* hexagonal Au1 La1 Zn1 in P6_3/mmc: DFT (r2SCAN) volume of the conventional unit cell 139.5 Å³, number of formula units Z 2
* cubic N8 Ti7 W1 in Fm-3m: DFT (r2SCAN) volume of the unit cell 610.6 Å³, number of formula units Z 4, volume per atom 9.540 Å³
* diamond-cubic Ge in Fd-3m: DFT (r2SCAN) unit cell volume (8 atoms) 182.8 Å³
* tetragonal Ca1 Ni4 Si2 in P4_2/mnm: DFT (r2SCAN) cell volume 184.7 Å³, number of atoms in the cell 14, volume per atom 13.19 Å³
* cubic C1 Ta1 Ti3 in Pm-3m: LDA+SOC unit cell volume (Z = 1) 71.03 Å³, volume per atom 14.21 Å³
* orthorhombic Ir1 Zr5 in Cmmm: r²SCAN+SOC conventional cell volume 247.1 Å³, number of formula units Z 2
* orthorhombic B7 In1 N8 in Imm2: PBE+D3(BJ) unit cell volume (Z = 2) 328.6 Å³
* hexagonal Ga1 Ge1 Sr1 in P-6m2: DFT (r2SCAN) unit-cell volume 74.28 Å³, number of atoms in the cell 3
* Zr2CoRuSi2 in C2/m: r²SCAN+rVV10 unit cell volume 183.5 Å³, number of atoms in the cell 12
* orthorhombic S2 Se1 Sn2 Te1 in Pmc2_1: rev-vdW-DF2 volume of the conventional unit cell 316.3 Å³, number of formula units Z 2
* Ga3N2Sb in P3m1: rev-vdW-DF2 volume of the conventional unit cell (Z = 1) 99.72 Å³, volume per atom 16.62 Å³
* TiZrGe in P4/nmm: hybrid DFT (HSE06) unit cell volume (Z = 2) 109.9 Å³
* ErCr6Sn6 in Cmmm: DFT (PBE) conventional cell volume (26 atoms) 486.2 Å³, volume per atom 18.70 Å³
* tetragonal Ca1 O6 Pb1 Ti2 in P4/mmm: DFT (PBEsol) unit-cell volume (10 atoms) 117.5 Å³
* ideal β-cristobalite GeO2: rigid-ion Morse (force field) unit cell volume 499.2 Å³, number of atoms in the cell 24
* rhombohedral Ga in R-3m: BEEF-vdW unit cell volume (hexagonal axes) 850.7 Å³, number of atoms in the cell 36